compound  space group  functional  stacking period per layer in the parent crystal [angstrom]  shortest interlayer contact [angstrom]
Hg2OCl  C2/c  r²SCAN+rVV10  3.29  2.94